Calculated properties

V4Ta2C3 (space group P3m1) / SevenNet-0 (machine-learned potential) / ΔE_f: -0.50 eV per atom